Calculated properties

Crystal	Symmetry	System	Functional	Remark	Result
tetragonal Fe2B(101) grown on cementite-type Cr3C(001)	-	-	r2SCAN+rVV10	-	work of separation 5.84 J/m²; shortest distance across 2.18 Å; contact potential -0.20 eV
CdZnTe2	R3m	+2.25% shear strain between [1-100] and [0001]	PBEsol	without LO-TO splitting	top optical phonon 178 cm⁻¹
RbU3O9	Cmmm	-	r2SCAN+U	-	energy above hull 20 meV/atom; density 6.69 g/cm³
fluorite-type PtSn2	Fm-3m	-	HSE12s+SOC	-	lowest optical phonon at the zone centre (negative if imaginary) 133.6 cm⁻¹
Ag8Ga3	C2/m	-	r²SCAN	-	mean distance from Ga to its 12 nearest neighbours 2.882 Å
SrGa2Ge2O8	P21/c	Co_Ga defect, site 4e at 0.43 0.08 0.73, in the growth that favours it most	r2SCAN with HSE06 band edges	further charges may be stable	formation energy with Fermi level in mid gap 0.74 eV
Zr2Mo2C3Si	Imm2	-	PET-MAD-S 1.6 (machine-learned potential)	-	energy of formation -0.2 eV per atom
Ba2RhPtSn4	Amm2	-	r²SCAN	-	interband ε2 (3 eV) 12; interband ε2 (5 eV) 6.6
Mn3TiP6Te2O24	R3	-	HSE06	-	calculated least direct gap 2.89 eV; calculated band gap with spin-orbit coupling 2.68 eV
PbNb5Se8	C2/m	-	r²SCAN	-	volume 21 Å³ per atom
Cu3Ta7O19	P63/m	(10-11) surface plane, terminated by 3 O over TaO2 and, on the other side, terminated by O over 2 O	r²SCAN	-	mean surface energy 1.33 J/m²; mean tensile surface stress averaged over directions 0.9 N/m
Sr2Cu2Al	C2/c	-	r²SCAN	-	permittivity at 633 nm (ε1) -8.9; permittivity at 633 nm (ε2) 14
Zn3CdHgSeTe4	Pm	+3% uniaxial strain along [010]	HSEsol	-	calculated band gap 0.6 eV
Al3BAs3Sb	Amm2	on the lattice of Al3BP3Sb	r²SCAN	-	mean distance to the nearest neighbour 2.244 Å; mean distance from the As site to its first shell of neighbours 2.262 Å
Cs(H3PO4)(H2PO4)	P21/c	-	r²SCAN	-	mean Bader charge (Cs) 0.94 e; mean Bader charge (H) 0.67 e; mean Bader charge (P) 3.88 e; mean Bader charge (O) -1.51 e
LiCe2ScS5	Cmc21	-	r²SCAN	-	nearest neighbours (Li–S) 2.29 Å; nearest neighbours (Sc–S) 2.47 Å; nearest neighbours (Ce–S) 2.87 Å
TiV5	C2/m	-	r²SCAN	-	states at the Fermi level per eV per atom of its element (Ti 3d) 0.69; states at the Fermi level per eV per atom of its element (V 3d) 0.74
ordered Mg0.5Zn0.5GeO3	C2/c	-	r2SCAN+D3(BJ)	-	mean electronic relative permittivity 3.435; long-wavelength refractive index (mean over directions) 1.853
Sc4GeSiN	Cmcm	-	r²SCAN	-	states at the Fermi level 0.70 per eV per atom
ordered K0.5Li0.5TlCl4	I-4	-	r2SCAN+rVV10	-	electron mass (in the ab plane) 0.54 m_e; electron mass (along c) 0.74 m_e
Sc6MgCu5	Cmmm	-	r²SCAN	-	unscreened plasma energy of free electrons 4.09 eV; least unscreened plasma energy over polarisations 3.94 eV; lowest plasmon 12.75 eV; plasmonic quality −ε1/ε2 at 633 nm 0.25; sunlight absorbed by an opaque piece 42 %; daylight through a 10 nm film 45 %
ordered Hg0.5Zn0.5S	Cm	S_i defect	HSE06	-	transition level above valence band (+2/0) 0.72 eV; transition level below conduction band (+2/0) 0.80 eV
MgPt2Ni	P4/mmm	spins ferromagnetic	HSE06	-	density of states within about 0.4 eV of the Fermi level 0.309 states/eV per atom; spin polarisation near the Fermi level -38.83 %; largest spin moment on one atom 1.265 μB
KCuPaTe3	Cmcm	-	r2SCAN+rVV10	-	volume 32 Å³ per atom
beta-Si3N4	P63/m	Al on Si's site next to C on Si's site	r²SCAN	-	binding energy (positive if they attract) (Al_Si(0) + C_Si(0) → Al_Si–C_Si(0)) 0.87 eV; binding energy (positive if they attract) (Al_Si(-1) + C_Si(0) → Al_Si–C_Si(-1)) 0.17 eV; binding energy (positive if they attract) (Al_Si(-1) + C_Si(-1) → Al_Si–C_Si(-2)) -0.14 eV; binding energy (positive if they attract) (Al_Si(-1) + C_Si(-2) → Al_Si–C_Si(-3)) -0.61 eV
Nb3Sb2Te5	I-43m	N_Te defect, site 12d at 0.25 0.5 0	r2SCAN with HSE06 band edges	further charges may be stable	transition level above valence band (0/-1) 0.81 eV; transition level below conduction band (0/-1) 0.44 eV
TiB2/SiGe(001) interface	-	-	r2SCAN with HSE06 band edges	this method failed its lab check	electron barrier 0.59 eV; hole barrier 0.45 eV
AlSiP	P3m1	S_P defect, site 1b at 1/3 2/3 0.09	r2SCAN with HSE06 band edges	-	transition level above valence band (+1/0) 1.61 eV; transition level below conduction band (+1/0) 0.04 eV
Na3CuFe2O6	C2/m	-	Meep, on r2SCAN+U with the gap of HSE06	-	wire-grid extinction ratio at 248 nm 9.0 dB; wire-grid transmittance at 248 nm 64 %
La3NiAl2O9	P321	-	r2SCAN+U	metallic, and in good metals electrons carry most of the heat	longitudinal sound speed 6.91 km/s; transverse sound speed 3.82 km/s; mean sound speed 4.26 km/s; Debye temperature 569 K; minimum lattice thermal conductivity 1.6 W/(m K)
Ti2Fe2Pt2GaAl	P-4m2	-	r²SCAN	-	states at the Fermi level 0.32 per eV per atom
Ra3PbO4	C2/m	-	r²SCAN	-	energy above hull 0.0 meV/atom; cohesive energy 4.58 eV/atom; density 8.69 g/cm³; formation energy with spin-orbit coupling -2.234 eV/atom